DFT results

## C40 vanadium disilicide (space group P6<sub>2</sub>22, no. 180), +2% (11-20) biaxial strain, out-of-plane dimension fixed
r²SCAN results
electronic density of states near the Fermi level (within about 0.2 eV): 0.572 states/eV per atom
strain-induced change in total energy: 15.27 meV per atom
mean biaxial stress (tension positive): 9.249 GPa